Calculated properties

1. SrAu₂Zn₃ (space group P6/mmm): PBEsol magnetic moment 0.00 μB/formula unit
2. Zr₅C₃As₂ (space group R3̄m): r²SCAN total magnetic moment 0.00 μB/formula unit